crystal & space group & method & result \\
\hline
Ti2TaCo3 & P4/mmm & SevenNet-l3i5 (machine-learned potential) & cell volume V 80.80 Å³; number of atoms in the cell 6 \\
ordered Cs$_{0.5}$K$_{0.5}$CuC$_{2}$ & P4/mmm, No. 123 & r2SCAN & unit cell volume (16 atoms) 414.1 Å³ \\